When Zr2Ag (P4/nmm) is calculated with r²SCAN, the interband ε2 (3 eV) is 16 and the interband ε2 (5 eV) is 7.5.

We ran LDA on NaN3 (I4/mcm) (remark: doubtful: it includes the strain energy of another functional's geometry) and found that its formation energy is -0.31 eV/atom. In the lab, NaN3 (R-3m) shows a formation enthalpy of 22 kJ/mol (298 K).

When BiLa₃N (P6₃/mmc, #194) is calculated with r²SCAN+rVV10, the mean Bader charge (La) is 1.18 e, the mean Bader charge (Bi) is -1.80 e and the mean Bader charge (N) is -1.75 e.

We ran HSE06 on Zn6Si2NF (Fm-3m) and found that its computed band gap is 0.00 eV.